Computed values

We ran r2SCAN on ZrTiO4 in P21212 (remark: signs depend on the cell's orientation) and found that its piezoelectric stress constant (e14) is 0.46 C/m2, its piezoelectric stress constant (e25) is 0.22 C/m2 and its piezoelectric stress constant (e36) is -0.65 C/m2.
When Ga2S3 in Imm2, No. 44 is calculated with r2SCAN (remark: signs depend on the cell's orientation), the piezoelectric stress constant (e15) is 0.28 C/m2, the piezoelectric stress constant (e24) is 0.27 C/m2, the piezoelectric stress constant (e31) is 0.09 C/m2, the piezoelectric stress constant (e32) is 0.03 C/m2 and the piezoelectric stress constant (e33) is -0.06 C/m2.